Calculated properties

| Formula | Symmetry | Method | Remark | Result |
|---|---|---|---|---|
| rhombohedral InSbTe3 | R3m, rhombohedral | r2SCAN+rVV10 | - | cell volume (hexagonal axes) 481.8 Å³; number of atoms in the cell 15 |
| Sr(IO3)2 | P21 | r2SCAN+rVV10 | - | cell volume (18 atoms) 273.4 Å³; volume per atom 15.19 Å³ |
| tetragonal KNaPo | P4/nmm, tetragonal | DFT (r2SCAN) | - | cell volume 224.2 Å³; number of formula units Z 2 |
| rhombohedral Mg3Zn2S5 | R-3m, rhombohedral | DFT (PBEsol) | - | cell volume (hexagonal axes) 503.1 Å³; number of formula units Z 3 |
| SrMg2Au2Si2 | R-3m | rMS-RPBEl | - | cell volume (hexagonal axes) 440.9 Å³; number of atoms in the cell 21 |
| C54 TiSi2 | Fddd | DFT (LDA) | - | cell volume (24 atoms) 325.0 Å³ |
| NiPtGe | P-62m | DFT (r2SCAN) | - | cell volume 121.8 Å³; number of atoms in the cell 9 |
| MgHg2S3 | Cc | DFT (PBEsol) | doubtful: it relaxed to a cell whose proportions differ from the given one's by over 8% | cell volume (24 atoms) 584.0 Å³; volume per atom 24.33 Å³ |
| NaLi3H4 | Pmmm | PET-OMat-S (machine-learned potential) | - | cell volume 76.89 Å³; number of atoms in the cell 8 |
| tetragonal Y2Ni5Si2 | P4/mmm, tetragonal | hybrid DFT (HSE06) | - | cell volume (9 atoms) 130.7 Å³ |
| tetragonal CoSn2 | I4/mcm, tetragonal | DFT (r2SCAN) | - | cell volume (Z = 4) 217.8 Å³; volume per atom 18.15 Å³ |
| HgGaN3O6 | R3 | DFT (PBEsol) | - | cell volume (hexagonal axes) 488.0 Å³; number of atoms in the cell 33 |
| rhombohedral Ga2PbBr6 | R3, rhombohedral | rVV10 | - | cell volume (hexagonal axes) 895.9 Å³; number of formula units Z 3; volume per atom 33.18 Å³ |
| WZn2Ag | P4/mmm | vdW-DF3-opt1 | - | cell volume (4 atoms) 59.30 Å³ |
| tetragonal NbMo | P4/nmm, tetragonal | r2SCAN+SOC | - | cell volume (Z = 4) 133.4 Å³ |
| orthorhombic ZrTi2NbB8 | Cmmm, orthorhombic | DFT (r2SCAN) | - | cell volume 219.8 Å³; number of atoms in the cell 24; volume per atom 9.158 Å³ |
| alpha-quartz SiO2 | P3221, trigonal | non-SCC DFTB (tight binding) | - | cell volume 110.7 Å³; number of formula units Z 3 |
| Ta2Al | I4/mmm | DFT (PBEsol) | - | cell volume (6 atoms) 102.2 Å³ |
| BiSbAs2O10 | P-1 | DFT (PBE) | - | cell volume 207.8 Å³; number of atoms in the cell 14 |
| B2 RuAl | - | MS2 | - | cell volume (Z = 1) 26.42 Å³ |
| monoclinic Ag2PbO2 | C2/c, monoclinic | SCAN | - | cell volume (20 atoms) 347.3 Å³ |
| trigonal Ni2Ga2Al | P-3m1, trigonal | hybrid DFT (HSE06) | - | cell volume (5 atoms) 67.75 Å³ |
| monoclinic ordered Hf0.5Zr0.5Se3 | Pm, monoclinic | rev-vdW-DF2 | - | cell volume 188.6 Å³; number of atoms in the cell 8 |
| tetragonal Ti2Si | P4/nmm, tetragonal | DFT (PBEsol) | - | cell volume (Z = 2) 91.66 Å³ |